| Compound | Space group | System | Method | HSE06 acceptor ionisation energy of the defect, measured from the top of the valence band [eV] | Distance of the deepest charge transition level from the closer band edge, calculated with HSE06 [eV] | P donor level below the conduction band minimum (HSE06) [eV] |
|---|---|---|---|---|---|---|
| Ba2Ti3O8 | C2/m | P on Ti's site | the study of a defect in HSE06 (with r2SCAN's lattice and size correction) | 4.00 | 0.79 | 0.79 |